Formula; Space group; System; Theory; Remark; Result
C₄H₆O₃S₂; P2₁/c; -; r2SCAN+rVV10; -; "C 2p PDOS per atom integrated over occupied states 2.4; VBM-referenced center of mass of the occupied C 2p partial DOS -5.74 eV; H 1s PDOS per atom integrated over occupied states 0.6; VBM-referenced center of mass of the occupied H 1s partial DOS -5.84 eV; O 2p PDOS per atom integrated over occupied states 4.4; VBM-referenced center of mass of the occupied O 2p partial DOS -4.79 eV"
CrIrSbO6; P42nm; -; r2SCAN+U; -; "effective density of states for holes at room temperature 2.8e+20 cm^-3; separation of the two highest valence bands in the VBM spin channel 0.00 eV; E_VBM − E_VBM(opposite spin) 0.30 eV"
V₂PdN; P6₃/mmc; (101̄0) surface; r2SCAN; -; WF 4.23 eV
AgCu19; P-1; -; r2SCAN; -; mean density of states in a window of roughly ±0.4 eV centred on EF 0.281 states/eV per atom
Ba₉Zr₈SnO₂₇; P3̄1m; -; r2SCAN; -; ΔHf -3.48 eV/atom
baddeleyite (ZrO₂); -; silicon–nitrogen complex (SiZr–NO); PBE0; N_O–Si_Zr(+4) has rearranged away from the named sites; (4+/3+) CTL above the VBM 1.67 eV
Rb₃La₂YSe₆; C2/m; -; r2SCAN+rVV10; -; "E_above_hull 6 meV/atom; E_coh 4.69 eV/atom; theoretical density 4.67 g/cm^3"
Sr₂CoAl; R3m; -; AM05; -; "mean density of states in a window of roughly ±0.2 eV centred on EF 0.883 states/eV per atom; mean Fermi speed 2.925 10⁵ m/s"
NbMn₂Ga; Fm3̄m; at the lattice parameters of MoMn₂Ga; r2SCAN; -; "elastic constant C12 104.4 GPa; elastic constant C44 102.7 GPa; largest local spin magnetic moment μ_spin 3.322 μB; isotropic Poisson ratio (VRH) 0.285; polycrystalline longitudinal sound velocity 5.126 km/s; polycrystalline transverse sound velocity 2.812 km/s"
FeCo6Ni2; Immm; -; PBEsol; doubtful: two programs disagree under PBEsol; "mean density of states in a window of roughly ±0.2 eV centred on EF 1.133 states/eV per atom; DOS spin polarization near EF -70.43 %"
CaAl₂Ge₂O₈; P3̄; (101̄1) surface, O termination above Al, from the bulk band edges; HSE06; -; E_vac − E_VBM 8.96 eV
In2NP; P3m1; Sn substituting for P (site 3 of 4), 25% Sn; LDA; doubtful; "net μ_spin per cell 0.161 μB; largest local spin magnetic moment μ_spin 0.040 μB"
Y₂Sc₄Al₃N₃; C2/c; -; r2SCAN; -; "electric field gradient (EFG) Vzz at yttrium nuclei 2.60 ×10²¹ V/m²; asymmetry parameter of the electric field gradient at Y 0.08"
WSSe; Pmma; neutral native selenium interstitial (Seᵢ), 24-atom cell, μi = μi(pure element); r2SCAN+rVV10; doubtful: it includes the strain energy of another functional's geometry; E_f 3.07 eV
ordered ScHf₁.₅Ti₀.₅N₃; C2/m; -; r2SCAN; -; worst-axis resistivity scaling figure of merit ρ0 × λ 16.0 ×10⁻¹⁶ Ω m²
Fm-3m LiBr(110) on Pm-3m BaSnO3(100), fit 2; -; -; r2SCAN+rVV10; -; "W_sep 0.795 J m-2; shortest distance across the interface 1.98 Å; dipole potential step across the interface 1.04 eV"